DFT (r2SCAN) predicts that SiGe (space group P-6m2) (-3.6% biaxial strain in the (10-10) plane) has a c of 6.218 Å, a ρ of 4.153 g cm⁻³, a mean distance to the closest neighbouring atom of 2.327 Å, a shortest Si–neighbor distance in the first coordination shell of 2.305 Å, a maximum first-shell bond length around silicon of 2.379 Å and a relative change in the (10-10) interplanar spacing of 1.705 %.
r2SCAN+rVV10 predicts that BeGeP2 (space group I-42d) has a formation energy from the elements of -0.34 eV per atom.
DFT (r2SCAN) predicts that MnO2 (space group P42/m) has a ρ of 3.51 g cm⁻³, an energy relative to competing phases of 39 meV per atom and a cohesive energy of 4.94 eV per atom. As measured, MnO2 (pyrolusite, P42/mnm) has a density of 5 g/cm³. As measured, MnO2 (tetragonal, P42/mnm) has a cohesive energy of 4.4716 eV per atom (0 K).
PBE+D3 predicts that ordered InTe0.5Se0.25S0.25 (space group P3m1) has a mean atomic volume of 32.4 Å3/atom.